{"compound": "tetragonal Ba2YCu3O6", "space_group": "P4/mmm", "method": "r2SCAN", "largest spin moment within a sphere [μB]": 0.50, "measured": "ordered moment = 0.64 μB (for Cu, low temperature, neutron diffraction)"}
{"compound": "tetragonal LaMnAlGe₂", "space_group": "I-4m2", "method": "r2SCAN", "largest spin moment within a sphere [μB]": 3.70}